Compound; Symmetry; System; Theory; Result
orthorhombic Ga3TiZr4; Pmm2; -; r²SCAN; "electrons per atom (filled shells, Zr 4d) 3.0; band centre from the Fermi level (filled shells, Zr 4d) -1.27 eV; electrons per atom (filled shells, Ti 3d) 2.8; band centre from the Fermi level (filled shells, Ti 3d) -1.06 eV; electrons per atom (filled shells, Ga 4s) 1.1; band centre from the Fermi level (filled shells, Ga 4s) -6.54 eV"
Sr5Hg2; C2/c; (11-1) surface; GGA-PBEsol; surface energy 0.47 J/m²